| crystal | space group | case | theory | magnetic-ion share of the DOS at whichever edge of that gap has the smaller share [%] |
|---|---|---|---|---|
| Sr3Ni2O5 (strontium nickel oxide) | No. 71 | double counting: following, kelvin: 600 | PBEsol+DMFT at 600 K | 49 |
| CrMoO4 (chromium molybdenum oxide) | No. 109 | double counting: following, kelvin: 600 | PBEsol+DMFT at 600 K | 76 |
| FeTaV2O8 | Imm2 | double counting: following, kelvin: 600 | PBEsol+DMFT at 600 K | 43 |
| MnRuO3 (manganese ruthenium oxide) | No. 148 | double counting: following, kelvin: 600 | PBEsol+DMFT at 600 K | 73 |
| Sr2MnCrO6 (strontium manganese chromium oxide) | No. 225 | double counting: following, kelvin: 600 | PBEsol+DMFT at 600 K | 0.0 |
| MnRe2O8 (manganese(II) perrhenate) | No. 12 | - | PBEsol+DMFT at 600 K | 1 |